Mn2GaGe in I4mm was studied in r2SCAN meta-GGA, where its lattice vibrational entropy at 50 K equals 10.8 J/(mol K), its lattice vibrational entropy at 100 K equals 42.0 J/(mol K), its lattice vibrational entropy at 200 K equals 95.6 J/(mol K), its lattice vibrational entropy at 298 K equals 132.4 J/(mol K), its lattice vibrational entropy at 600 K equals 200.0 J/(mol K) and its lattice vibrational entropy at 1000 K equals 250.4 J/(mol K). Within r2SCAN meta-GGA, NiC4N6 in P42/mnm is found to have a lattice vibrational entropy at 50 K of 18 J/(mol K), a lattice vibrational entropy at 100 K of 55 J/(mol K), a lattice vibrational entropy at 200 K of 130 J/(mol K), a lattice vibrational entropy at 298 K of 192 J/(mol K), a lattice vibrational entropy at 600 K of 329 J/(mol K) and a lattice vibrational entropy at 1000 K of 448 J/(mol K). C2H8CaO6P2 in C2/c was studied in r²SCAN+rVV10, where its lattice vibrational entropy at 50 K equals 21 J/(mol K), its lattice vibrational entropy at 100 K equals 68 J/(mol K), its lattice vibrational entropy at 200 K equals 163 J/(mol K), its lattice vibrational entropy at 298 K equals 241 J/(mol K), its lattice vibrational entropy at 600 K equals 435 J/(mol K) and its lattice vibrational entropy at 1000 K equals 618 J/(mol K). Within r²SCAN+rVV10, orthorhombic HgO is found to have a lattice vibrational entropy at 50 K of 14.6 J/(mol K), a lattice vibrational entropy at 100 K of 31.0 J/(mol K), a lattice vibrational entropy at 200 K of 53.8 J/(mol K), a lattice vibrational entropy at 298 K of 69.8 J/(mol K), a lattice vibrational entropy at 600 K of 101.8 J/(mol K) and a lattice vibrational entropy at 1000 K of 126.6 J/(mol K). In the lab, it shows a standard entropy of 70.29 J/(mol K) (montroydite (red, orthorhombic), 298.15 K). Within r2SCAN meta-GGA, BaO2 in Pnma is found to have a lattice vibrational entropy at 50 K of 9.3 J/(mol K), a lattice vibrational entropy at 100 K of 30.0 J/(mol K), a lattice vibrational entropy at 200 K of 65.1 J/(mol K), a lattice vibrational entropy at 298 K of 89.4 J/(mol K), a lattice vibrational entropy at 600 K of 137.1 J/(mol K) and a lattice vibrational entropy at 1000 K of 174.0 J/(mol K). In experiments on BaO2 (I4/mmm), the standard entropy is 22.25 cal/(mol K) (298 K). Within r²SCAN+U, MnPdAsO6 in C2/c is found to have a lattice vibrational entropy at 50 K of 4.5 J/(mol K), a lattice vibrational entropy at 100 K of 24.3 J/(mol K), a lattice vibrational entropy at 200 K of 79.2 J/(mol K), a lattice vibrational entropy at 298 K of 135.0 J/(mol K), a lattice vibrational entropy at 600 K of 263.7 J/(mol K) and a lattice vibrational entropy at 1000 K of 371.7 J/(mol K). Within r2SCAN meta-GGA, Ag6SbF12 in R-3 is found to have a lattice vibrational entropy at 50 K of 131 J/(mol K), a lattice vibrational entropy at 100 K of 289 J/(mol K), a lattice vibrational entropy at 200 K of 524 J/(mol K), a lattice vibrational entropy at 298 K of 688 J/(mol K), a lattice vibrational entropy at 600 K of 999 J/(mol K) and a lattice vibrational entropy at 1000 K of 1237 J/(mol K). Within r2SCAN meta-GGA, Pd2Si in P-62m is found to have a lattice vibrational entropy at 50 K of 12.3 J/(mol K), a lattice vibrational entropy at 100 K of 35.1 J/(mol K), a lattice vibrational entropy at 200 K of 73.2 J/(mol K), a lattice vibrational entropy at 298 K of 99.6 J/(mol K), a lattice vibrational entropy at 600 K of 149.7 J/(mol K) and a lattice vibrational entropy at 1000 K of 187.5 J/(mol K).